At the RPBE level, the zirconium nitride Zr₅N₆ [C2/m] shows a ΔE_H (RPBE) of -0.214 eV.
At the RPBE level, zirconium monoboride [Pnma] (slab: large) shows a ΔE_H (RPBE) of -1.10 eV, a RPBE-calculated adsorption energy E_ads for CH₃ of -0.19 eV and a RPBE ΔΔE_ads (H − CH₃) of -0.92 eV.
According to RPBE, the (100) surface plane of sodium aluminum telluride NaAlTe₂ [I4/mcm] has a ΔE_H (RPBE) of 1.33 eV.
At the RPBE level, the (001) surface plane of ScHfCN [P4/nmm] (slab: large) shows a ΔE_H (RPBE) of -0.06 eV.